cubic TiCoSb (100) on a tetragonal CaHCl (001) substrate by r2SCAN+rVV10 -> ideal work of separation (W_sep) 0.507 J/m², shortest interatomic distance across the interface 2.30 angstrom, dipole potential step across the interface 0.486 eV
Zn (0001) on top of shcherbinaite-structured V₂O₅ (001) by r2SCAN+rVV10 (remark: this method failed its lab check) -> separation work 0.67 J/m², metal–substrate work of adhesion Wa (not exceeding 2σ_metal) 0.67 J/m², angle of contact 81 degrees
orthorhombic Ca₂SiO₄ (100) on a monoclinic Ba₃As₁₄ (010) substrate by r2SCAN+rVV10 -> ideal work of separation (W_sep) 0.82 J/m², shortest interatomic distance across the interface 2.63 angstrom, dipole potential step across the interface -3.06 eV
cubic CaS (100) on a zircon-type TaBO₄ (110) substrate by r2SCAN+rVV10 -> ideal work of separation (W_sep) 0.52 J/m², shortest interatomic distance across the interface 2.22 angstrom, dipole potential step across the interface -1.21 eV
Os (0001) on top of delafossite-structured CuAlO₂ (011̄2) by r2SCAN+rVV10 (remark: this method failed a lab check: a work of adhesion's change between two substrates) -> separation work 1.56 J/m², metal–substrate work of adhesion Wa (not exceeding 2σ_metal) 1.56 J/m², angle of contact 125 degrees
fcc Pt (100) on a cubic ErSb (100) substrate by r2SCAN+rVV10 -> ideal work of separation (W_sep) 3.39 J/m², shortest interatomic distance across the interface 2.63 angstrom, contact potential difference Φ(Pt) − Φ(ErSb) 1.71 eV
monoclinic Nb₂O₅ (100) on a perovskite YScO₃ (110) substrate by r2SCAN+rVV10 -> ideal work of separation (W_sep) 1.84 J/m², shortest interatomic distance across the interface 1.98 angstrom, dipole potential step across the interface 2.15 eV
α-GaGeTe (0001) on a cubic Li₂Te (111) substrate by r2SCAN+rVV10 -> ideal work of separation (W_sep) 0.22 J/m², shortest interatomic distance across the interface 3.30 angstrom, dipole potential step across the interface 0.01 eV
hexagonal ScB₂ (101̄1) on a cubic SiGe (110) substrate by r2SCAN+rVV10 (remark: this method failed a lab check: work of separation) -> ideal work of separation (W_sep) 2.37 J/m²
rhombohedral B (101̄1) on a hexagonal CdSe (101̄0) substrate by r2SCAN+rVV10 -> ideal work of separation (W_sep) 1.95 J/m², shortest interatomic distance across the interface 2.16 angstrom, dipole potential step across the interface 0.24 eV
Al (111) on top of Ta-terminated aluminium diboride-structured TaB₂ (0001) by r2SCAN+rVV10 -> separation work 4.02 J/m², metal–substrate work of adhesion Wa (not exceeding 2σ_metal) 2.06 J/m², angle of contact 0 degrees, interface spacing 2.29 angstrom
I4122 CdAs2(110) on C2/c SrAl4O7(100) by r2SCAN+rVV10 -> ideal work of separation (W_sep) 0.69 J/m², shortest interatomic distance across the interface 2.23 angstrom, dipole potential step across the interface 2.19 eV